film of TiRu(100) on BaZrO3(100) by r²SCAN+rVV10 with HSE06 band edges (remark: this method failed a lab check: a barrier's change between two metals on one substrate) -> electron barrier 1.83 eV, hole barrier 2.85 eV
BaAl2TiO6 (C2/c) by DFT (r2SCAN) -> energy above hull 114 meV/atom, cohesive energy 6.34 eV/atom, density 3.97 g/cm³
double perovskite Gd2MgTiO6 by DFT (r2SCAN) -> mean spins with what they induce (Gd) 7 μB
La2Pd4AuSi3 (P-4m2) by DFT (r2SCAN) -> states at Fermi level with spin-orbit coupling 0.55 per eV per atom